First-principles data

A configurationally random alloy of Ni0.75Mn0.25WO4 (space group P2/c) was studied in r2SCAN+U, where its mean sizes of spin moments in atomic spheres (Mn) equals 4.12 μB and its mean sizes of spin moments in atomic spheres (Ni) equals 1.71 μB.

Within DFT-r2SCAN, GdNb2O6 (space group P-1) is found to have a log moment slope with log volume of 0.04 and a hydrostatic bulk modulus of 123 GPa.